{"compound": "ordered In1.5Al0.5O3", "space_group": "#146", "method": "AM05", "cell volume V (hexagonal axes, 30 atoms) [Å³]": 353.2}